DFT results

Crystal  Symmetry  Functional  Remark  Result
titanium gallium fluoride (TiGa<sub>2</sub>F<sub>8</sub>)  C2/m  r²SCAN  -  unit cell volume (Z = 2) 292.2 Å³
Pt4CuGa  C2/m  r2SCAN+SOC  -  volume of the conventional unit cell 172.3 Å³; number of atoms in the cell 12; volume per atom 14.36 Å³
cadmium nickel oxide (CdNi<sub>2</sub>O<sub>4</sub>)  I4<sub>1</sub>/amd  PET-OMat-S (machine-learned potential)  doubtful: it relaxed to a cell whose proportions differ from the given one's by over 8%  cell volume V (Z = 4) 321.1 Å³; volume per atom 11.47 Å³
WBe2  I4/mmm  r²SCAN  -  conventional cell volume (6 atoms) 64.62 Å³
indium oxide (In<sub>2</sub>O<sub>3</sub>)  P6<sub>3</sub>/mmc  mBEEF  -  volume of the conventional unit cell 135.6 Å³; number of formula units Z 2; volume per atom 13.56 Å³
stishovite (SiO<sub>2</sub>)  P4<sub>2</sub>/mnm  MACE-MPA-0 (machine-learned potential)  -  volume of the conventional unit cell (6 atoms) 48.73 Å³; volume per atom 8.121 Å³
hafnium osmium carbide (Hf<sub>3</sub>OsC<sub>2</sub>)  P-3m1  r²SCAN  -  unit cell volume (6 atoms) 85.74 Å³
GdZnSi  P-6m2  r2SCAN+rVV10  -  unit cell volume 59.43 Å³; number of formula units Z 1
PdGa  P213  TM  -  volume of the unit cell 116.4 Å³; number of formula units Z 4
Au-Cu-Ag compound Au<sub>4</sub>CuAg<sub>4</sub>  I-42m  HSE  -  conventional cell volume 328.6 Å³; number of atoms in the cell 18; volume per atom 18.25 Å³
Si2Ge3C  Imm2  r2SCAN-L  -  volume of the conventional unit cell 215.3 Å³; number of formula units Z 2
calcium magnesium oxide (Ca<sub>6</sub>Mg<sub>2</sub>O)  Fm-3m  SOGGA  -  conventional cell volume 1043 Å³; number of formula units Z 4
magnesium arsenide (MgAs<sub>4</sub>)  P4<sub>1</sub>2<sub>1</sub>2  r²SCAN  -  unit-cell volume 469.6 Å³; number of atoms in the cell 20; volume per atom 23.48 Å³
InAl<sub>3</sub>PAs<sub>3</sub>  P3m1  GGA-PBEsol  -  volume of the conventional unit cell 187.4 Å³; number of atoms in the cell 8
LiYF4  I41/a  r²SCAN  -  unit cell volume 285.4 Å³; number of atoms in the cell 24; volume per atom 11.89 Å³
lithium palladium bromide (Li<sub>2</sub>PdBr<sub>4</sub>)  C2/m  r2SCAN+rVV10  -  unit-cell volume 323.8 Å³; number of formula units Z 2; volume per atom 23.13 Å³
In2GaSn3  I-4m2  r²SCAN  -  unit cell volume 311.6 Å³; number of atoms in the cell 12
AgCdSb3  I4mm  rVV10  -  unit cell volume (Z = 2) 272.3 Å³
LuO(OH)  P21/c  HSE  -  volume of the unit cell 165.3 Å³; number of formula units Z 4
BaCd2CSe  P3m1  GGA-PBEsol  -  cell volume 115.7 Å³; number of atoms in the cell 5; volume per atom 23.15 Å³
AgSeS5  P-1  r2SCAN+rVV10  -  unit-cell volume (Z = 2) 360.1 Å³
Nb-Al compound Nb<sub>3</sub>Al<sub>5</sub>  Cmmm  r²SCAN  -  unit cell volume 260.0 Å³; number of formula units Z 2
lead hafnium oxide (PbHf<sub>2</sub>O<sub>6</sub>)  Pbcn  r²SCAN  -  cell volume (36 atoms) 457.9 Å³
strontium magnesium bromide (SrMg<sub>2</sub>Br<sub>6</sub>)  C2/m  HSE06+D3  -  volume of the conventional unit cell (18 atoms) 515.5 Å³; volume per atom 28.64 Å³
Zn<sub>4</sub>SSe<sub>2</sub>Te  Pmm2  r²SCAN  -  conventional cell volume (8 atoms) 185.9 Å³
lead silicide (PbSi<sub>4</sub>)  Imm2  GGA-PBEsol  -  cell volume 463.6 Å³; number of formula units Z 4
Cd<sub>3</sub>Zn<sub>2</sub>Se<sub>2</sub>S<sub>2</sub>Te  Imm2  PBEsol0  -  unit-cell volume 502.6 Å³; number of formula units Z 2
barium oxide (BaO)  P-4b2  r²SCAN  -  cell volume V 449.9 Å³; number of formula units Z 8
lanthanum cobalt indium boride (LaCo<sub>2</sub>In<sub>2</sub>B)  P4/mmm  HSE  doubtful  cell volume 106.8 Å³; number of atoms in the cell 6
beryllium silicide (Be<sub>5</sub>Si<sub>3</sub>)  P6<sub>3</sub>/mmc  GGA-PBEsol  -  unit cell volume (Z = 2) 198.1 Å³
defect chalcopyrite ZnGa<sub>2</sub>Te<sub>4</sub>  -  r2SCAN+rVV10  -  cell volume V (14 atoms) 421.1 Å³
KZrSnF7  Pnma  PBE0  -  cell volume V 694.8 Å³; number of formula units Z 4